* Bi2ZnAgNi in #1: r²SCAN+rVV10 ΔH_f -0.03 eV per atom